carbon monoxide (#62)
functional: r²SCAN+D3(BJ)
atomic volume: 20 Å³/atom

sodium pentafluoroantimonate (#19)
functional: r2SCAN meta-GGA
highest e_31,f under substrate clamping: 0.11 C m⁻²
(e_31,f²/ε)_max: 0.19 GPa

L1₂-ordered Pd₃Ag, -2.25% biaxial strain in (001), no Poisson relaxation
functional: DFT (PBEsol)
remark: without LO-TO splitting
highest Γ-point phonon frequency: 246 cm⁻¹

ordered Na₂Se₀.₅S₀.₅ (#141)
functional: r²SCAN+rVV10
average electron effective mass: 0.29 mₑ

NaRhSe₂ (#166)
functional: r2SCAN meta-GGA
unit-cell edge length a: 3.778 Å
lattice constant c: 19.76 Å
density: 5.790 g/cc
average distance from each atom to its closest neighbor: 2.635 Å
avg. distance from Rh to its 6 NNs: 2.520 Å

La₂IrPtIn₄ (#38), 193Ir Mössbauer spectrum
functional: r2SCAN meta-GGA
chemical isomer shift of Ir relative to iridium metal: 0.08 mm/s

Ge13Sb13Te32 (P1)
functional: r²SCAN+rVV10
occupied Sb 5p band center relative to the Fermi level: -4.15 eV
tellurium 5s occupation number per atom: 1.8
occupied Te 5s band center relative to the Fermi level: -11.51 eV
tellurium 5p occupation number per atom: 4.2
occupied Te 5p band center relative to the Fermi level: -3.04 eV

Ca₂Ru₃Ir₂B₄ (#69)
functional: r2SCAN meta-GGA
electric field gradient (EFG) V_zz at calcium nuclei: -2.99 ×10²¹ V/m²
Ca quadrupolar asymmetry parameter η_Q: 0.69
Ca quadrupolar coupling constant C_Q (absolute value): 2.95 MHz
max. NQR freq. (Ca): 0.600 MHz
electric field gradient (EFG) V_zz at boron nuclei: 1.04 ×10²¹ V/m²
B quadrupolar asymmetry parameter η_Q: 0.26

Sr₄ZnAu (#123)
functional: AM05
remark: doubtful: it includes the strain energy of another functional's geometry
ΔE_f: -0.2 eV per atom

MgIr₂S₄ (#227)
functional: r²SCAN+rVV10
magnetic moment: 0.0 μB per atom

Co₃AlO₆ (#146)
functional: r2SCAN meta-GGA
ΔE_f: -1.8 eV per atom

dibromogermane (#15)
functional: DFT-LDA
remark: doubtful
hole effective mass m_h* harmonically averaged over directions: 1.565 mₑ

ordered Mg₀.₇₅Zn₀.₂₅O (#8), V_O defect, 2a site at (0.3, 0, 0.3)
functional: r²SCAN with HSE06 band edges
remark: further charges may be stable
unpaired-electron count n_unp at a net charge of +2: 0.00
unpaired-electron count n_unp at a net charge of +1: 1
unpaired-electron count n_unp at a net charge of 0: 0.00

Na₂PuSe₂S (#12)
functional: r2SCAN meta-GGA
opposite-spin valence band edge below the VBM: 0.51 eV
E_CBM(opposite spin) − E_CBM: 1.47 eV

Cs₂ZnHfS₄ (#70)
functional: r²SCAN+rVV10
average electron effective mass: 1.20 mₑ

gold monosulfide (#12), evaluated at temperature T = 300 K
functional: r²SCAN+rVV10
grain-interior phonon thermal conductivity parallel to a at 100 nm grain size: 1.3 W/m-K
κ_L along b in a single 100 nm grain: 16 W/m-K
lattice thermal conductivity along the c axis within a single 100 nm grain: 1.4 W/m-K